Crystal & Symmetry & System & Method & Result \\
\hline
TiRhAu & C2/c & - & PBEsol & lowest zone-center optical phonon frequency (negative if imaginary) 73.04 cm⁻¹ \\
ScNiP & Pnma & (0 0 1)-oriented surface, slab thickness = 7.0 Å & PBEsol+DMFT & maximum dynamically screened moment of a d shell in the paramagnetic state 0.058 Bohr magnetons; max. d-shell μ$_{inst}$ 1.000 Bohr magnetons; QP mass enhancement 1.103 \\
Zr6MnFe & Amm2 & - & r2SCAN & magnetization M 0.42 Bohr magnetons per atom \\
ScInS3 & I41/amd & temperature: 600, bands: hse06, carriers: electrons, doping: 19 & strained cells' levels (r2SCAN, without spin-orbit coupling) & CBM deformation potential E$_{def}$ 0.4 eV \\